First-principles data

| formula | space group | system | method | remark | ΔE_sub [eV] |
|---|---|---|---|---|---|
| CoNi5Ge2 | Pbam, no. 55 | Zn_{Ge}, 1 in 8 | r2SCAN | doubtful | 0.49 |
| Ag5ZnIn | P4/mmm, no. 123 | Sn_{In}, 1 in 4 | HSE06 | doubtful: it includes the strain energy of another functional's geometry | 0.21 |
| 6H-Ba4Ta2O9 | P63/m, no. 176 | Rb_{Ba} (site 3 of 3), 1 in 8 | PBEsol | - | 4.19 |
| 1T-titanium disulfide | - | Y_{Ti}, 1 in 9 | HSE06+D3(BJ) | doubtful: it includes the strain energy of another functional's geometry | 0.25 |
| Mo3Ni | Pm-3n, no. 223 | Ta_{Mo}, 1 in 24 | PBEsol | - | -0.16 |
| LaAlGe (lanthanum aluminum germanide) | P63/mmc, no. 194 | In_{Al}, 1 in 12 | r2SCAN+SOC | - | 0.32 |
| rhombohedral barium bismuthate | - | Sr_{Ba}, 1 in 6 | PET-OMat-S (machine-learned potential) | - | 0.05 |
| Zn3WN4 | Pmn21 | Cd substituting for Zn (site 2 of 2), 1 in 12 | PET-OMat-S (machine-learned potential) | - | 1.00 |
| CrNbCN | P4/mmm, no. 123 | P_{N}, 1 in 8 | HSE06 | doubtful: it includes the strain energy of another functional's geometry | 2.39 |
| SnGe3Si6 | I-4m2 | B substituting for Si (next to 2 Ge and 2 Si), 1 in 30 | HSE06 | doubtful | 1.16 |
| Pb6CdTe7 | I4/mmm | In substituting for Pb (site 2 of 3), 1 in 12 | AM05 | doubtful: it includes the strain energy of another functional's geometry | 0.40 |
| Gd3YO6 | R-3, no. 148 | Lu_{Y} (site 2 of 2), 1 in 4 | PBEsol | - | 0.08 |
| 4Hb-tantalum diselenide | - | Ga_{Ta} (site 2 of 2), 1 in 12 | r2SCAN+rVV10 | - | 3.18 |
| rock-salt CdS | Fm-3m | Fe substituting for Cd, 1 in 27 | r2SCAN | doubtful | 1.10 |
| YRu2Ga2B | P4/mmm, no. 123 | Mn_{Ru}, 1 in 8 | r2SCAN+rVV10 | - | 1.06 |
| Cr3PdN | R-3m, no. 166 | Ni_{Pd}, 1 in 7 | PBEsol | doubtful | 0.06 |
| Sc6Al2CN | I4/mmm | Ge substituting for Al, 1 in 6 | r2SCAN | - | -0.70 |
| TiTaIr2 | P4/mmm, no. 123 | Nb_{Ta}, 1 in 8 | r2SCAN | - | 0.01 |
| Cd2ZnSe3 | Imm2, no. 44 | As_{Se} (next to 2 Cd and 2 Zn), 1 in 15 | LDA | doubtful: it includes the strain energy of another functional's geometry | 2.02 |
| ZrAuIn | P63mc, no. 186 | W_{Zr}, 1 in 12 | PET-OMat-S (machine-learned potential) | - | 3.38 |
| ZrTaIr2 | P4/mmm | Au substituting for Ir, 1 in 16 | PET-OMat-S (machine-learned potential) | - | 1.09 |
| In2GaAlSb4 | P-4m2, no. 115 | Si_{Ga}, 1 in 4 | PBEsol | doubtful | 1.07 |
| SC16 gallium arsenide | Pa-3, no. 205 | Cl_{As}, 1 in 16 | r2SCAN+rVV10 | doubtful: it includes the strain energy of another functional's geometry | 0.31 |
| Hg2GeSiAs4 | I-4 | Ga substituting for Hg (site 1 of 2), 1 in 8 | HSE06 | doubtful: it includes the strain energy of another functional's geometry | -0.07 |
| delafossite AgInO2 | R-3m | Ti substituting for In, 1 in 7 | PBEsol | - | -3.44 |
| Ba2FeNbO6 | P4/mmm | Ta substituting for Nb, 1 in 4 | r2SCAN | not the ground state | -0.71 |
| NbAu2 | I4/mmm | W substituting for Nb, 1 in 9 | r2SCAN+D3(BJ)-ATM | - | 1.33 |
| MoRuCoAl9 | R3, no. 146 | Au_{Co}, 1 in 4 | SevenNet-0 (machine-learned potential) | - | 0.01 |
| BaH2TeO2F4 | Pmn21 | Sb substituting for Te, 1 in 4 | PBEsol | - | 0.04 |
| orthorhombic barium orthosilicate | - | Sb_{Si}, 1 in 4 | SevenNet-0 (machine-learned potential) | - | 6.02 |
| Ca2Pt3CuGa4 | P-4m2, no. 115 | Au_{Cu}, 1 in 4 | r2SCAN | - | -0.52 |
| ordered InP0.75Sb0.25 | P1, no. 1 | Se_{Sb} (site 1 of 2), 1 in 4 | HSE06 | doubtful | -0.26 |